{"formula": "Ag₂BeSiO₄", "sg": "Pca2₁", "xc": "r2SCAN", "electron density-of-states effective mass [m0]": 0.46, "effective density of states for electrons at room temperature [cm^-3]": 7.8e+18, "spacing of the two lowest CBs [eV]": 0.67, "effective mass of holes [m0]": 3.1, "valence band DOS mass [m0]": 2.7, "VB effective density of states at room temperature [cm^-3]": 1.1e+20}
{"formula": "RbCo2SnCl8", "sg": "R-3", "xc": "r2SCAN+U+rVV10", "electron density-of-states effective mass [m0]": 1.1, "effective density of states for electrons at room temperature [cm^-3]": 2.7e+19, "energy separation to the next conduction band of the same spin [eV]": 3.59, "energy distance to the bottom of the conduction band of opposite spin [eV]": 1.75, "effective mass of holes [m0]": 7.8, "valence band DOS mass [m0]": 7.8}
{"formula": "YVS₃", "sg": "Pnma", "xc": "r2SCAN", "electron density-of-states effective mass [m0]": 2.1, "effective density of states for electrons at room temperature [cm^-3]": 7.7e+19, "energy separation to the next conduction band of the same spin [eV]": 0.00, "energy distance to the bottom of the conduction band of opposite spin [eV]": 0.84, "effective mass of holes [m0]": 2.4, "valence band DOS mass [m0]": 6.3}
{"formula": "Mn₂CrNpO₈", "sg": "Cmm2", "xc": "r2SCAN+U", "electron density-of-states effective mass [m0]": 17, "effective density of states for electrons at room temperature [cm^-3]": 1.7e+21, "energy separation to the next conduction band of the same spin [eV]": 0.10, "effective mass of holes [m0]": 4.0, "valence band DOS mass [m0]": 7.7, "VB effective density of states at room temperature [cm^-3]": 5.4e+20}
{"formula": "Ag₃CuF₆", "sg": "R3̄", "xc": "r2SCAN", "electron density-of-states effective mass [m0]": 15, "effective density of states for electrons at room temperature [cm^-3]": 1.5e+21, "energy separation to the next conduction band of the same spin [eV]": 0.00, "effective mass of holes [m0]": 44, "valence band DOS mass [m0]": 23, "VB effective density of states at room temperature [cm^-3]": 2.7e+21}
{"formula": "C₁₁H₁₀Cl₂N₂O₄", "sg": "P1̄", "xc": "r2SCAN+rVV10", "electron density-of-states effective mass [m0]": 7.8, "effective density of states for electrons at room temperature [cm^-3]": 5.5e+20, "spacing of the two lowest CBs [eV]": 0.06, "effective mass of holes [m0]": 11, "valence band DOS mass [m0]": 11, "VB effective density of states at room temperature [cm^-3]": 9.1e+20}
{"formula": "CsAgBr₂", "sg": "P4/nmm", "xc": "r2SCAN+rVV10", "electron density-of-states effective mass [m0]": 0.29, "effective density of states for electrons at room temperature [cm^-3]": 4e+18, "spacing of the two lowest CBs [eV]": 0.48, "effective mass of holes [m0]": 1.1, "valence band DOS mass [m0]": 4.2, "VB effective density of states at room temperature [cm^-3]": 2.2e+20}
{"formula": "Ba2Ta2O7", "sg": "C2/m", "xc": "r2SCAN", "electron density-of-states effective mass [m0]": 0.55, "effective density of states for electrons at room temperature [cm^-3]": 1e+19, "spacing of the two lowest CBs [eV]": 0.76, "effective mass of holes [m0]": 3.9, "valence band DOS mass [m0]": 5.6, "VB effective density of states at room temperature [cm^-3]": 3.3e+20}